A sulfur antisite on the zinc site in wurtzite zinc sulfide was studied in hybrid DFT (HSE06), where its luminescence band width at room temperature for capture of a hole by the defect with charge -1 equals 0.53 eV. Within DFT (r2SCAN), the Sc-Ir-Pt-In compound Sc5IrPt2In2 [P4/mbm] is found to have a calculated electronic band gap Eg with SOC included of 0.00 eV. Ba5Sb2O2 [P4/mmm] was studied in r²SCAN+rVV10 shifted to the HSE06 gap, where its long-wavelength index of refraction equals 2.73, its optical permittivity ε_opt equals 7.43, its n(589 nm) equals 2.92, its birefringence in the long-wavelength limit equals 0.152, its Δn at 589 nm equals 0.100 and its absorption threshold for vertical transitions at α = 1 μm⁻¹ equals 1.10 eV. Ti6AgSb2 [P-62m] was studied in DFT (r2SCAN), where its nearest-neighbour Ti–Ag distance equals 2.59 Å and its nearest-neighbour Ti–Sb distance equals 2.77 Å.